Computed values

crystal & space group & theory & density of states at the Fermi level [per eV per atom] \\
\hline
Mg₂Ir₂In & P4/mbm, #127 & r2SCAN & 0.18 \\